Calculated properties

Formula  Space group  Case  Theory  Average screening contribution to the O 1s shift [eV]
IrTi<sub>3</sub>O  Cmcm  element: O  DFT (r2SCAN)  0.57